- FrCr3S5 (space group C2/m): r²SCAN electron occupation of the 3d subshell per chromium atom 4.7, chromium 3d band centre (filled states only, valence band top at zero) -2.23 eV, electron occupation of the 3p subshell per sulfur atom 4.8, sulfur 3p band centre (filled states only, valence band top at zero) -2.91 eV
- Ag$_{2}$Cl$_{8}$CsSn (space group P$\bar{1}$): r2SCAN+rVV10 electron occupation of the 5p subshell per tin atom 1.8, electron occupation of the 3p subshell per chlorine atom 5.5, chlorine 3p band centre (filled states only, valence band top at zero) -2.49 eV
- Cs$_{5}$H$_{6}$K (space group C2/m): r2SCAN+rVV10 electron occupation of the 5p subshell per cesium atom 6.0, cesium 5p band centre (filled states only, valence band top at zero) -8.39 eV, electron occupation of the 3p subshell per potassium atom 6.0, potassium 3p band centre (filled states only, valence band top at zero) -13.44 eV, electron occupation of the 1s subshell per hydrogen atom 1.6, hydrogen 1s band centre (filled states only, valence band top at zero) -0.65 eV
- Fe$_{7}$O$_{12}$Zn$_{2}$ (space group I4$_{1}$/amd): r2SCAN+U electron occupation of the 3d subshell per zinc atom 9.9, zinc 3d band centre (filled states only, valence band top at zero) -6.04 eV, electron occupation of the 3d subshell per iron atom 5.7, iron 3d band centre (filled states only, valence band top at zero) -6.66 eV, electron occupation of the 2p subshell per oxygen atom 5.2, oxygen 2p band centre (filled states only, valence band top at zero) -4.44 eV
- NbVMnNi9 (space group R3m): r²SCAN electron occupation of the 3d subshell per nickel atom 8.8, band center ε_3d − E$_{F}$ of occupied Ni states -2.30 eV
- AuF$_{9}$Li$_{2}$Rb$_{3}$ (space group P$\bar{3}$m1): r²SCAN electron occupation of the 4p subshell per rubidium atom 6.0, rubidium 4p band centre (filled states only, valence band top at zero) -8.10 eV, electron occupation of the 5d subshell per gold atom 8.3, gold 5d band centre (filled states only, valence band top at zero) -5.20 eV, electron occupation of the 2p subshell per fluorine atom 5.7, fluorine 2p band centre (filled states only, valence band top at zero) -2.72 eV
- PtSe$_{6}$Ti$_{3}$ (space group R$\bar{3}$): r²SCAN electron occupation of the 5d subshell per platinum atom 8.8, band center ε_5d − E$_{F}$ of occupied Pt states -3.62 eV, electron occupation of the 3d subshell per titanium atom 2.8, band center ε_3d − E$_{F}$ of occupied Ti states -2.88 eV, electron occupation of the 4p subshell per selenium atom 4.5, band center ε_4p − E$_{F}$ of occupied Se states -3.85 eV
- NSn$_{2}$Y$_{4}$ (space group I4/mmm): r²SCAN electron occupation of the 2p subshell per nitrogen atom 4.1, band center ε_2p − E$_{F}$ of occupied N states -4.06 eV